According to HSEsol, PdCu₄In in Cmmm has a cell volume V of 162.2 Å³ and a number of atoms in the cell of 12.
According to GGA-PBEsol, ScNiCuZn in F-43m has a cell volume V of 218.5 Å³ and a number of atoms in the cell of 16.
At the r²SCAN level, Zr3Zn in I4/mmm shows a cell volume V (Z = 2) of 164.5 Å³ and a volume per atom of 20.56 Å³.
According to PET-OMat-S (machine-learned potential), MnGa₂Al₆ in P-62c (remark: doubtful: it relaxed to a cell whose proportions differ from the given one's by over 8%) has a cell volume V (18 atoms) of 283.1 Å³ and a volume per atom of 15.73 Å³.
According to RPBE, magnesium tin nitride in P3m1 has a cell volume V of 60.61 Å³ and a number of atoms in the cell of 4.
At the MACE-MPA-0 (machine-learned potential) level, KGa in Pnma shows a cell volume V (8 atoms) of 296.5 Å³ and a volume per atom of 37.06 Å³.
At the r²SCAN level, LuIn2Te2S2 in Cm shows a cell volume V of 392.4 Å³, a number of atoms in the cell of 14 and a volume per atom of 28.03 Å³.
At the r2SCAN+rVV10 level, TlPa₃O₈ in P6₃/mmc shows a cell volume V of 358.3 Å³ and a number of atoms in the cell of 24.